Computed values

- K3As4OBr2Cl4F7 [P1]: HSE06 hybrid DFT volume of the unit cell (21 atoms) 547.9 Å³
- UBa2S6 [#137]: r2SCAN+rVV10 cell volume V (Z = 2) 466.6 Å³, volume per atom 25.92 Å³
- Nb6CoRh [Pm-3]: HISS conventional cell volume (Z = 1) 130.4 Å³
- NaLa3Tl4 [Im-3m]: r2SCAN meta-GGA unit-cell volume (16 atoms) 491.5 Å³
- TiNbW2Co8 [P3m1]: PET-OMat-S (machine-learned potential) unit-cell volume 146.6 Å³, number of formula units Z 1, volume per atom 12.21 Å³
- Ta4SbC2As [#187]: DFT-LDA unit cell volume 116.2 Å³, number of formula units Z 1, volume per atom 14.52 Å³
- ordered Ta0.5Nb0.5Ru [#123]: r2SCAN meta-GGA unit-cell volume 63.94 Å³, number of atoms in the cell 4, volume per atom 15.98 Å³
- CuHfSc2 [#123]: HSE12s+SOC unit cell volume 82.93 Å³, number of formula units Z 1
- trigonal Te [P3121]: PET-OMat-S (machine-learned potential) volume of the conventional unit cell (3 atoms) 105.5 Å³
- M-type TaLuO4: HSE06 hybrid DFT unit cell volume 285.3 Å³, number of formula units Z 4, volume per atom 11.89 Å³
- SnRuCe [#12]: r2SCAN meta-GGA unit cell volume 274.6 Å³, number of atoms in the cell 12
- SnInPt2NdLaGe2 [#71]: r2SCAN meta-GGA unit cell volume (32 atoms) 720.0 Å³, volume per atom 22.50 Å³
- Cu5Mg7La [#44]: r2SCAN meta-GGA conventional cell volume (26 atoms) 469.0 Å³
- ReZn [P-6m2]: DFT (PBEsol) volume of the unit cell (10 atoms) 142.4 Å³, volume per atom 14.24 Å³
- AuSeH [#2]: DFT-LDA (remark: doubtful: it relaxed to a cell whose proportions differ from the given one's by over 8%) cell volume V (Z = 2) 112.5 Å³, volume per atom 18.75 Å³
- chalcopyrite SnCdAs2 [#122]: PET-MAD-S 1.6 (machine-learned potential) unit cell volume 453.9 Å³, number of atoms in the cell 16